Computed values

Within r2SCAN meta-GGA, CaCd3Ge4P8 [P-4, #81] is found to have a mean linear thermal expansion at 300 K in the full quasi-harmonic approximation by r2SCAN of 4.1 10⁻⁶/K, a share of the positive part of the expansion at 300 K that modes with a negative Grüneisen parameter cancel, by r2SCAN of 34 % and a thermal expansion along the least expanding axis at 300 K by r2SCAN of -8.3 10⁻⁶/K.